Calculated properties

r2SCAN+rVV10 predicts that SnIrSe4 (space group C2/m) has a distance between the nearest iridium and selenium atoms of 2.48 Å and a distance between the nearest tin and selenium atoms of 2.70 Å.
r2SCAN predicts that the nickel zinc boride Ni12ZnB5 (space group Immm, no. 71) has a closest B–B contact distance of 1.78 Å, a distance between the nearest nickel and boron atoms of 1.97 Å and a distance between the nearest nickel and zinc atoms of 2.40 Å.
r2SCAN+U predicts that beta-Co2SiO4 has a distance between the nearest silicon and oxygen atoms of 1.63 Å and a distance between the nearest cobalt and oxygen atoms of 2.05 Å.
r2SCAN+rVV10 predicts that HoPSeS3 (space group P-1, no. 2) has a distance between the nearest phosphorus and sulfur atoms of 2.06 Å, a distance between the nearest phosphorus and selenium atoms of 2.15 Å and a distance between the nearest holmium and sulfur atoms of 2.78 Å.
r2SCAN+U predicts that Li2Fe5(PO4)4 (space group P-1) has a distance between the nearest phosphorus and oxygen atoms of 1.51 Å, a distance between the nearest iron and oxygen atoms of 1.92 Å and a distance between the nearest lithium and oxygen atoms of 1.96 Å.
r2SCAN gives Ti2RhPd5 (space group Pbam) a distance between the nearest titanium and rhodium atoms of 2.67 Å, a distance between the nearest titanium and palladium atoms of 2.69 Å and a closest Pd–Pd contact distance of 2.73 Å.
r2SCAN gives the ruthenium zinc germanide Ru2Zn2Ge (space group P4/mbm, no. 127) a distance between the nearest ruthenium and germanium atoms of 2.38 Å and a distance between the nearest ruthenium and zinc atoms of 2.61 Å.
r2SCAN gives the cesium silver vanadium oxide CsAg2VO4 (space group I-42m, no. 121) a distance between the nearest vanadium and oxygen atoms of 1.73 Å, a distance between the nearest silver and oxygen atoms of 2.37 Å and a distance between the nearest cesium and oxygen atoms of 2.95 Å.
r2SCAN predicts that intermetallic Sr2PtGa7 (space group P-4m2, no. 115) has a closest Ga–Ga contact distance of 2.57 Å, a distance between the nearest platinum and gallium atoms of 2.57 Å and a distance between the nearest strontium and gallium atoms of 3.33 Å.
r2SCAN+rVV10 gives SbHCl6 (space group P-1, no. 2) a distance between the nearest hydrogen and chlorine atoms of 1.56 Å and a distance between the nearest antimony and chlorine atoms of 2.34 Å.
r2SCAN gives the cerium zirconium oxide CeZr7O16 (space group P1, no. 1) a distance between the nearest zirconium and oxygen atoms of 2.02 Å and a distance between the nearest cerium and oxygen atoms of 2.16 Å.
r2SCAN gives intermetallic CuAg8Zn2 (space group C2/m, no. 12) a distance between the nearest silver and zinc atoms of 2.76 Å and a distance between the nearest copper and silver atoms of 2.76 Å.
r2SCAN gives GaMoSbO6 (space group P42nm, no. 102) a distance between the nearest gallium and oxygen atoms of 1.98 Å, a distance between the nearest antimony and oxygen atoms of 1.99 Å and a distance between the nearest molybdenum and oxygen atoms of 2.00 Å.
r2SCAN+U gives the sodium barium neptunium oxide Na3Ba2NpO6 (space group C2/m, no. 12) a distance between the nearest neptunium and oxygen atoms of 2.15 Å, a distance between the nearest sodium and oxygen atoms of 2.36 Å and a distance between the nearest barium and oxygen atoms of 2.64 Å.
r2SCAN+rVV10 predicts that C13H15F3N2OS (space group P21) has a distance between the nearest hydrogen and nitrogen atoms of 1.03 Å, a distance between the nearest carbon and hydrogen atoms of 1.08 Å, a distance between the nearest carbon and nitrogen atoms of 1.15 Å, a distance between the nearest carbon and fluorine atoms of 1.33 Å, a closest C–C contact distance of 1.39 Å and a distance between the nearest oxygen and sulfur atoms of 1.49 Å.
r2SCAN predicts that RbCrSe2 (space group R3m) has a distance between the nearest chromium and selenium atoms of 2.59 Å and a distance between the nearest rubidium and selenium atoms of 3.36 Å.
r2SCAN gives Y2Pd3ZnSn4 (space group P-4m2) a distance between the nearest palladium and tin atoms of 2.57 Å, a distance between the nearest zinc and tin atoms of 2.68 Å and a distance between the nearest yttrium and tin atoms of 3.27 Å.
r2SCAN gives intermetallic CaCu6Sn2 (space group P4/mmm, no. 123) a closest Cu–Cu contact distance of 2.50 Å, a distance between the nearest copper and tin atoms of 2.59 Å and a distance between the nearest calcium and tin atoms of 3.34 Å.
r2SCAN gives the magnesium copper germanide Mg3Cu8Ge (space group R3m, no. 160) a closest Cu–Cu contact distance of 2.44 Å, a distance between the nearest magnesium and copper atoms of 2.83 Å and a distance between the nearest copper and germanium atoms of 2.85 Å.
r2SCAN predicts that Ca2RhPtP2 (space group Pmc21) has a distance between the nearest rhodium and phosphorus atoms of 2.21 Å, a distance between the nearest platinum and phosphorus atoms of 2.28 Å and a distance between the nearest calcium and phosphorus atoms of 2.97 Å.
r2SCAN+rVV10 gives PdSBrCl (space group P-1) a distance between the nearest sulfur and bromine atoms of 2.22 Å, a distance between the nearest palladium and sulfur atoms of 2.27 Å and a distance between the nearest palladium and chlorine atoms of 2.40 Å.
r2SCAN gives the manganese iron sulfide Mn2FeS4 (space group Imma, no. 74) a distance between the nearest manganese and sulfur atoms of 2.33 Å and a distance between the nearest iron and sulfur atoms of 2.42 Å.
r2SCAN predicts that BaCa2MoN4 (space group Pmn21) has a distance between the nearest molybdenum and nitrogen atoms of 1.86 Å, a distance between the nearest calcium and nitrogen atoms of 2.33 Å and a distance between the nearest barium and nitrogen atoms of 2.62 Å.
r2SCAN+U predicts that the potassium chromium oxide K3CrO4 (space group Fmm2, no. 42) has a distance between the nearest chromium and oxygen atoms of 1.70 Å and a distance between the nearest potassium and oxygen atoms of 2.60 Å.